compound, space group, method, remark, result
orthorhombic cadmium tin arsenide, Ama2, GGA-PBEsol, -, cell volume 900.6 Å³; number of formula units Z 8
orthorhombic Tl2Mg3Te4, Pnma, r2SCAN+rVV10, -, cell volume V (Z = 4) 1308 Å³; volume per atom 36.34 Å³
tetragonal strontium stannate, I4/mcm, PET-OMat-S (machine-learned potential), -, conventional cell volume 275.2 Å³; number of formula units Z 4; volume per atom 13.76 Å³
rhombohedral SrPdCuZn, R3m, optB88-vdW, -, conventional cell volume (hexagonal axes) 261.3 Å³; number of formula units Z 3; volume per atom 21.78 Å³
trigonal PtCuAl3, P3m1, PET-OMAD-S (machine-learned potential), -, volume of the conventional unit cell 76.53 Å³; number of atoms in the cell 5
rhombohedral Ti15RuS32, R-3m, r²SCAN, -, "unit-cell volume (hexagonal axes, Z = 3) 2809 Å³"
orthorhombic NaBaP3O9, P2_12_12_1, rVV10, -, unit cell volume (Z = 4) 790.7 Å³
trigonal Cs14Rb4O7, P-3, r2SCAN+rVV10, -, unit cell volume 1170 Å³; number of formula units Z 1
trigonal In4Hf9N6, P-3m1, r²SCAN, -, volume of the unit cell (19 atoms) 295.3 Å³
orthorhombic Ba2SnSe2S2, Ama2, r2SCAN+rVV10, -, cell volume V (Z = 4) 878.1 Å³
trigonal PtC6Te2, P-3m1, r2SCAN+rVV10, -, unit cell volume (9 atoms) 148.1 Å³
tetragonal Ti2NH, P-42_1m, r²SCAN, -, unit-cell volume (Z = 2) 75.44 Å³
trigonal Nb3MoSe2Te6, P3m1, rev-vdW-DF2, -, cell volume 299.8 Å³; number of formula units Z 1
orthorhombic TaMo, Cmmm, MACE-MPA-0 (machine-learned potential), -, cell volume V 67.24 Å³; number of atoms in the cell 4; volume per atom 16.81 Å³
tetragonal ZnSc2S4, P4/mmm, r²SCAN, -, cell volume (7 atoms) 135.7 Å³
GaBiO4, Cmmm, GGA-PBEsol, -, unit cell volume 142.5 Å³; number of formula units Z 2
Mg3Rh2PtIn3, P-62m, HSE, -, conventional cell volume (9 atoms) 158.9 Å³; volume per atom 17.65 Å³
hexagonal P4O10, R3c, optB88-vdW, -, "cell volume V (hexagonal axes, 84 atoms) 1174 Å³"
orthorhombic sodium antimonite, Pca2_1, GGA-PBE, -, unit cell volume 333.1 Å³; number of formula units Z 4; volume per atom 20.82 Å³
NaLa10Ru4Rh6Si9, I4mm, r²SCAN, -, unit-cell volume (Z = 2) 1366 Å³
tetragonal MgZr2As2, P4/mbm, r²SCAN, -, unit cell volume (Z = 2) 194.4 Å³
normal spinel magnesium orthotitanate, -, r²SCAN, -, volume of the conventional unit cell 588.0 Å³; number of atoms in the cell 56
HfTiO4, P-4m2, GGA-PBEsol, -, cell volume V (6 atoms) 61.46 Å³
orthorhombic InAlAsSb, Pmm2, PET-OMat-S (machine-learned potential), -, unit cell volume 94.34 Å³; number of formula units Z 1
trigonal CaPr2S3, P-3m1, PET-OMat-S (machine-learned potential), -, volume of the conventional unit cell 144.9 Å³; number of atoms in the cell 6; volume per atom 24.15 Å³
rhombohedral Ga3Si2As3, R3m, r²SCAN, -, unit-cell volume (hexagonal axes) 530.4 Å³; number of formula units Z 3
tetragonal TaPt2Al5, I4/mmm, GGA-PBEsol, -, cell volume (16 atoms) 242.9 Å³
anatase titanium dioxide, -, GGA-PBEsol, -, cell volume 136.2 Å³; number of formula units Z 4
orthorhombic IrV3O8, Pmmm, r2SCAN+U, -, cell volume 121.0 Å³; number of atoms in the cell 12
rhombohedral Au2Ag3, R-3m, EAM (force field), -, "cell volume V (hexagonal axes, 15 atoms) 252.5 Å³"
tetragonal TiAgAl2, P4/mmm, EAM (force field), doubtful: it relaxed to a cell whose proportions differ from the given one's by over 8%, cell volume (4 atoms) 69.04 Å³
monoclinic CaLaNb2O3N3, Pm, HSE, -, unit cell volume (20 atoms) 261.0 Å³; volume per atom 13.05 Å³